First-principles data

| crystal | symmetry | method | remark | energy above hull [meV/atom] | states at Fermi level [per eV per atom] | unenhanced Sommerfeld coefficient [mJ/(mol K²)] | density [g/cm³] | formation energy with spin-orbit coupling [eV/atom] |
|---|---|---|---|---|---|---|---|---|
| orthorhombic AlPtTb | Pnma, No. 62 | r2SCAN meta-GGA | 4f levels left out | 0.0 | 0.47 | 3.30 | 10.73 | -1.238 |